formula, space group, method, photon energy at which the imaginary part of the interband dielectric function reaches 1 (highest-conductivity polarization or polarization average) [eV], lowest plasmon resonance energy (max-conductivity or avg. polarization) [eV]
hexagonal TaWTe4, No. 187, "r²SCAN, for the best-conducting or the mean polarisation", 0.58, 19.32
orthorhombic Li2Sb, No. 59, "r²SCAN, for the best-conducting or the mean polarisation", 0.87, 2.64
hexagonal Li2BC, No. 194, "r²SCAN+rVV10, for the best-conducting or the mean polarisation", 2.94, 2.58